## HfSe3/InSe vdW heterojunction
r2SCAN+rVV10 with HSE06 band edges results
conduction band offset ΔEc (positive if lower in InSe): -0.553 eV

## YOBr/SnS vdW heterojunction
r2SCAN+rVV10 with HSE06 band edges results
conduction band offset ΔEc (positive if lower in SnS): 0.754 eV

## MoSSe/GeH vdW heterojunction
r2SCAN+rVV10 with HSE06 band edges results
conduction band offset ΔEc (positive if lower in GeH): -0.488 eV

## InOCl/PtTe2 vdW heterojunction
r2SCAN+rVV10 with HSE06 band edges results
conduction band offset ΔEc (positive if lower in PtTe2): -0.421 eV